Computed values

With r²SCAN+rVV10, we obtain for amorphous arsenic-antimony-tellurium (16 at.% As, 31 at.% Sb and 53 at.% Te) (remark: a learned potential made the glass) a density ρ of 5.795 g/cm³, a modulus of elasticity of 22.372 GPa, a CN_avg of 2.697, an avg. bond length of 2.823 angstrom and a formation energy of 0.039 eV per atom.
Calculations on monoclinic Sc4Se5S [C2/m] (at 600 kelvin) with r²SCAN yield a wavenumber below which modes carry 50% of the heat in a polycrystal with 100 nm grains of 58 cm⁻¹ and a wavenumber below which modes carry 90% of the heat in a polycrystal with 100 nm grains of 155 cm⁻¹.
With r²SCAN+rVV10, we obtain for orthorhombic YMgInTe3 [Cmcm] a heat of formation of -1.05 eV per atom.
Calculations on a neutral vacant selenium site (site 4 of 4) in a sheet of WV3Se8 (36-site supercell, all Δμ = 0 relative to the elemental phases) with MACE-MPA-0 (machine-learned potential) yield an energy of formation of 1.52 eV.
Calculations on cubic HfPo [Fm-3m] with r²SCAN yield a density of states within about 0.2 eV of the Fermi energy of 1.040 states/eV per atom and an energy relative to the NiAs-type phase of 451.3 meV/atom.
Calculations on orthorhombic Sr2Bi2O7 [Imma] with r²SCAN+rVV10 yield a shear elastic modulus of 66 GPa and a modulus of elasticity of 167 GPa.
With HSE, we obtain for neutral hydrogen at an interstitial site in rhombohedral Zr6CI12 [R-3] (38-site supercell, all Δμ = 0 relative to the elemental phases) an energy of formation of 0.26 eV.
Calculations on monoclinic C7H7ClCuNO [P2_1/c] with r²SCAN+rVV10 yield a hole mass along the a-axis of 5.2 m₀.